Computed values

## B2 AuMg [Pm-3m]
r2SCAN results
conventional cell volume: 35.00 Å³
number of formula units Z: 1

## Fr₂MgZnI₆ [P3̄m1]
PBEsol results
cell volume: 394.0 Å³
number of formula units Z: 1
volume per atom: 39.40 Å³

## AlRuGa [Pmmm]
PBEsol results
cell volume: 49.52 Å³
number of formula units Z: 1

## Ti3Co2Ge2Si [Cmcm]
PBE results
unit cell volume: 458.2 Å³
number of formula units Z: 4

## PbHg₆S₇ [R3m]
PET-OMat-S (machine-learned potential) results
unit-cell volume (hexagonal axes, Z = 3): 1183 Å³

## InGa₂As₃ [I4̄m2]
RPBE results
unit-cell volume: 323.0 Å³
number of formula units Z: 2

## Nb₃Al₃N [Fd3̄m]
r2SCAN results
unit cell volume: 1604 Å³
number of formula units Z: 16

## TiRuCu4 [F-43m]
PET-MAD-S 1.6 (machine-learned potential) results
conventional cell volume: 298.4 Å³
number of atoms in the cell: 24
volume per atom: 12.43 Å³

## Ba₄GeAs [P4/mmm]
HSE06 results
cell volume V: 250.8 Å³
number of atoms in the cell: 6

## olivine-type Ca₂SiS₄
r2SCANh results
conventional cell volume: 691.6 Å³
number of formula units Z: 4

## Al4SiP2S [I-42m]
HSE06+D3 results
volume of the unit cell: 326.1 Å³
number of atoms in the cell: 16

## Rb₃CeU₂S₆ [C2/m]
r2SCAN+rVV10 results
unit cell volume (Z = 2): 693.4 Å³

## PaPtGe [F4̄3m]
r2SCAN results
volume of the conventional unit cell: 272.4 Å³
number of atoms in the cell: 12

## CaYAuAg [F4̄3m]
r2SCAN results
unit cell volume: 373.9 Å³
number of atoms in the cell: 16

## K₅NaSe₃ [P6̄2m]
vdW-DF-cx results
cell volume V (9 atoms): 314.0 Å³

## Hf₃VC₄ [Pm3̄m]
SevenNet-0 (machine-learned potential) results
volume of the conventional unit cell: 94.27 Å³
number of formula units Z: 1

## scheelite-type SrMoO₄
HSE06 results
cell volume V (Z = 4): 354.0 Å³

## AgHgGaTe₃ [Cm]
HSE06+D3 results
volume of the unit cell (12 atoms): 368.2 Å³

## BaCo2O4 [Ama2]
r2SCAN+U results
unit cell volume (Z = 4): 432.0 Å³

## HgZn₃Te₄ [R3m]
r2SCAN+rVV10 results
unit cell volume (hexagonal axes): 712.4 Å³
number of formula units Z: 3

## Hf6PtSb2 [P-62m]
r2SCAN results
volume of the conventional unit cell (Z = 1): 190.4 Å³
volume per atom: 21.16 Å³

## Sc₃GaP₄ [Cm]
PET-MAD-S 1.6 (machine-learned potential) results
unit cell volume: 393.7 Å³
number of formula units Z: 2
volume per atom: 24.61 Å³

## Mo₂SSe₃ [P3m1]
rev-vdW-DF2 results
conventional cell volume: 117.5 Å³
number of atoms in the cell: 6

## Mn₂Si [C2/m]
r2SCAN results
volume of the unit cell (96 atoms): 1226 Å³
volume per atom: 12.77 Å³